[r²SCAN] tetragonal La2Pd4SnSb3 (P-4m2): N(E_F) including spin-orbit coupling = 0.45 per eV per atom
[r²SCAN] orthorhombic YMg4Ir (Pmma): N(E_F) including spin-orbit coupling = 0.53 per eV per atom, binding energy per atom relative to free atoms (SOC included) = 3.19 eV per atom